Ag$_2$AlF$_5$ (space group No. 71) | DFT-r2SCAN | band center of the strongest IR absorption: 590 1/cm | infrared intensity I$_{IR}$ of the strongest IR-active phonon: 549 km/mol | sum of IR intensities: 2110 km/mol | frequency of the highest polar LO mode: 682 1/cm
CaCu$_2$SiS$_4$ (space group No. 121) | DFT-r2SCAN | band center of the strongest IR absorption: 515 1/cm | infrared intensity I$_{IR}$ of the strongest IR-active phonon: 1009 km/mol | sum of IR intensities: 2721 km/mol | frequency of the highest polar LO mode: 550 1/cm
Ag2MnF6 (space group P-3) | r2SCAN+U and HSE06 | band center of the strongest IR absorption: 568 1/cm | infrared intensity I$_{IR}$ of the strongest IR-active phonon: 1395 km/mol | sum of IR intensities: 2518 km/mol | frequency of the highest polar LO mode: 659 1/cm
BaAu$_2$F$_{12}$ (space group No. 115) | r2SCAN+rVV10 and r2SCAN | band center of the strongest IR absorption: 630 1/cm | infrared intensity I$_{IR}$ of the strongest IR-active phonon: 630 km/mol | sum of IR intensities: 1621 km/mol | frequency of the highest polar LO mode: 672 1/cm
sodium ferrite (space group No. 92) | r2SCAN+U and HSE06 | band center of the strongest IR absorption: 637 1/cm | infrared intensity I$_{IR}$ of the strongest IR-active phonon: 1031 km/mol | sum of IR intensities: 2264 km/mol | frequency of the highest polar LO mode: 756 1/cm
AgB$_4$O$_6$F (space group No. 5) | DFT-r2SCAN | band center of the strongest IR absorption: 1245 1/cm | infrared intensity I$_{IR}$ of the strongest IR-active phonon: 3126 km/mol | sum of IR intensities: 10452 km/mol | frequency of the highest polar LO mode: 1550 1/cm
Ag$_4$ZrSe$_4$ (space group No. 121) | r2SCAN+rVV10 and r2SCAN | band center of the strongest IR absorption: 269 1/cm | infrared intensity I$_{IR}$ of the strongest IR-active phonon: 354 km/mol | sum of IR intensities: 682 km/mol | frequency of the highest polar LO mode: 279 1/cm
CaGe(PO$_4$)$_2$ (space group No. 12) | DFT-r2SCAN | band center of the strongest IR absorption: 943 1/cm | infrared intensity I$_{IR}$ of the strongest IR-active phonon: 2235 km/mol | sum of IR intensities: 9067 km/mol | frequency of the highest polar LO mode: 1238 1/cm